[r2SCAN] MgV₄O₅ (I4/mmm, tetragonal): volumetric mass density = 5.21 g cm⁻³, cohesive energy Ec = 5.81 eV per atom
[isotropic Eliashberg theory in PBEsol] Mo₂ReTc (P4₂/mmc, tetragonal): isotropic Migdal–Eliashberg critical temperature = 17.0 K
[r2SCAN] Ag₂Au₃S₅ (C2/m, monoclinic): volumetric mass density = 7.39 g cm⁻³, energy above the convex hull of competing phases = 6 meV/atom, cohesive energy Ec = 3.20 eV per atom
[SevenNet-l3i5+D3(BJ) (machine-learned potential)] Ge₂Sn₃SiN₈ (Pm, monoclinic): GH = 46.01 GPa, polycrystalline Young's modulus (Hill) = 121.1 GPa, maximum phonon frequency at Γ (simulation cell) = 905.8 cm^-1, formation energy referenced to the Pm phases of GeSi₂N₄ and GeSn₂N₄ = 44.02 meV/atom